{"formula": "cubic boron monoarsenide", "case": "under an applied pressure of 16 GPa", "xc": "WC", "calculated VBM–CBM gap [eV]": 0.99, "measured": "BAs (F-43m) at ambient pressure: band gap 1.8 eV (approximate value)"}